Simulation summary

Electron carriers in monoclinic Cu2 K2 S4 Th1 (C2/m) was studied in r2SCAN + SOC (remark: The undoped crystal's own electrons and holes change the coefficient by 10 μV/K or more up to 10¹⁸ per cm³ at 900 K, and the second set's often at heavier doping and lower temperature too. Those values hang on the gap, and on giving electrons and holes the same relaxation time. r2SCAN usually makes a gap too narrow. HSE06 gives these bands a gap of 1.95 eV), where its Seebeck coefficient at 300 K (doping 1e+18 per cm³) equals -552 μV/K, its Seebeck coefficient at 300 K (doping 1e+19 per cm³) equals -355 μV/K, its Seebeck coefficient at 300 K (doping 1e+20 per cm³) equals -168 μV/K and its Seebeck coefficient at 300 K (doping 1e+21 per cm³) equals -29 μV/K.
Within DFT (r2SCAN), orthorhombic Li1 S4 Sb1 Zr1 (Imma) is found to have a field gradient Vzz (Li) of -0.023 ×10²¹ V/m², a field gradient's asymmetry (Li) of 0.33, a quadrupole coupling size (Li) of 0.022 MHz, a highest NQR line (Li) of 0.011 MHz, a field gradient Vzz (Zr) of -3.62 ×10²¹ V/m² and a field gradient's asymmetry (Zr) of 0.02.